Computed values

the neutral charge state of OV in 3C-SiC under an applied strain of (+2, +2, −2)% was studied in ΔSCF r2SCAN, where its E$_{ZPL}$ equals 0.9566 eV.